Computed values

cubic Ir₇Ga in Fm3̄m, cubic was studied in HSE12, where its softest optical mode frequency at q = 0 (negative if unstable) equals 92.89 cm^-1.
Within PET-MAD-S 1.6 (machine-learned potential), tetragonal MoNb₂Si₂ in P4/mbm, tetragonal is found to have a softest optical mode frequency at q = 0 (negative if unstable) of 120.4 cm^-1.
orthorhombic Sc₂GeO₅ in Cmc2₁, orthorhombic was studied in rigid-ion Morse (force field), where its softest optical mode frequency at q = 0 (negative if unstable) equals 115.1 cm^-1.
cubic ScHfAl₄ in F4̄3m, cubic was studied in vdW-DF-cx, where its softest optical mode frequency at q = 0 (negative if unstable) equals 145.8 cm^-1.
tetragonal CsF₂ in I4/mmm, tetragonal was studied in DFT (PBEsol), where its softest optical mode frequency at q = 0 (negative if unstable) equals 109.2 cm^-1.
Within DFT (PBEsol), hexagonal MgHgO₂ in P6₃/mmc, hexagonal (remark: doubtful: two programs disagree under PBEsol) is found to have a softest optical mode frequency at q = 0 (negative if unstable) of 33.11 cm^-1.
SnO2 in Pbca (+1.5% biaxial strain in the (001) plane) was studied in r2SCAN meta-GGA, where its softest optical mode frequency at q = 0 (negative if unstable) equals 46.72 cm^-1.
Within rVV10, monoclinic In₂BiSbS₂ in Cm, monoclinic (-2% uniaxial deformation along [010]) is found to have a softest optical mode frequency at q = 0 (negative if unstable) of 39.73 cm^-1.
ZrNbTi2N4 in Pmm2 was studied in DFT (PBEsol), where its softest optical mode frequency at q = 0 (negative if unstable) equals 187.2 cm^-1, its electron-phonon coupling constant λ equals 0.446 and its electron mean free path at 300 K equals 5.305 nm.
Within r2SCAN+D3(BJ), trigonal InGa₃Te₃S in P3m1, trigonal (pressurized to 1.5 GPa) is found to have a softest optical mode frequency at q = 0 (negative if unstable) of 22.88 cm^-1.
Within HSE12+SOC, hexagonal Ca₂Cu₂SiGe in P6̄m2, hexagonal (in the unit cell of Ca₂Zn₂SiGe) is found to have a softest optical mode frequency at q = 0 (negative if unstable) of 76.21 cm^-1.
rhombohedral BaHfAs₂ in R3̄m, rhombohedral was studied in SevenNet-0 (machine-learned potential), where its softest optical mode frequency at q = 0 (negative if unstable) equals 61.09 cm^-1.
monoclinic N₂S₃O in Cc, monoclinic was studied in rVV10, where its softest optical mode frequency at q = 0 (negative if unstable) equals 62.17 cm^-1.
orthorhombic ZrBiSe in Immm, orthorhombic was studied in r2SCAN meta-GGA, where its softest optical mode frequency at q = 0 (negative if unstable) equals 37.08 cm^-1.
Within PET-OMat-S (machine-learned potential), tetragonal YAu₃P in P4mm, tetragonal is found to have a softest optical mode frequency at q = 0 (negative if unstable) of 47.98 cm^-1.
hexagonal ReMo₃Se₈ in P6̄m2, hexagonal was studied in HSE06+D3(BJ), where its softest optical mode frequency at q = 0 (negative if unstable) equals 24.20 cm^-1.